Simulation summary

TaGe2/GaN (10-10) metal-semiconductor junction
functional: r2SCAN
interface energy: 1.57 J/m²

Pt/diamond (001) metal-semiconductor junction
functional: r2SCAN
interface energy: 3.42 J/m²

Er/GaSb (110) metal-semiconductor junction
functional: r2SCAN
interface energy: -2.46 J/m²

TiTe/AlN (0001) metal-semiconductor junction
functional: r2SCAN
interface energy: 1.30 J/m²

ZrPd3/N-terminated diamond (001) metal-semiconductor junction
functional: r2SCAN
interface energy: 3.49 J/m²

VPt/O-terminated diamond (110) metal-semiconductor junction
functional: r2SCAN
interface energy: -3.40 J/m²

Pd/InP (001) metal-semiconductor junction
functional: r2SCAN
interface energy: -1.77 J/m²

IrSi/α-Ga2O3 (11-20) metal-semiconductor junction
functional: r2SCAN
interface energy: -0.25 J/m²

PdIn on β-Ga2O3(001)
functional: r2SCAN
interface energy: 1.35 J/m²

Sc5Pb3/O-terminated diamond (110) metal-semiconductor junction
functional: r2SCAN
interface energy: -2.37 J/m²

YRh/Ga2AsSb (001) metal-semiconductor junction
functional: r2SCAN
interface energy: -0.29 J/m²

Sc3CoC4 on GaN(0001)
functional: r2SCAN
interface energy: -0.41 J/m²

TiCu/Si (110) metal-semiconductor junction
functional: r2SCAN
interface energy: -0.17 J/m²

ScNi2/O-terminated diamond (110) metal-semiconductor junction
functional: r2SCAN
interface energy: -2.65 J/m²

TiGe2/AlN (000-1) metal-semiconductor junction
functional: r2SCAN
interface energy: 1.29 J/m²

HfGa3/3C-SiC (110) metal-semiconductor junction
functional: r2SCAN
interface energy: 2.17 J/m²

RhSi on GaN(10-10)
functional: r2SCAN
interface energy: 1.67 J/m²

Zr5Si3/InAs (001) metal-semiconductor junction
functional: r2SCAN
interface energy: -0.144 J/m²

PdPb2/AlGaAs2 (001) metal-semiconductor junction
functional: r2SCAN
interface energy: 0.72 J/m²

NiSi/Si (001) metal-semiconductor junction, with segregated Ca
functional: r2SCAN
interface energy: 1.05 J/m²

Hf2Au/ZnS (001) metal-semiconductor junction
functional: r2SCAN
interface energy: -0.17 J/m²

Y2C/AlN (000-1) metal-semiconductor junction
functional: r2SCAN
interface energy: -0.07 J/m²

BaGe/ZnO (10-10) metal-semiconductor junction
functional: r2SCAN
interface energy: -1.33 J/m²

NiSi2/CdSe (000-1) metal-semiconductor junction
functional: r2SCAN
interface energy: 0.948 J/m²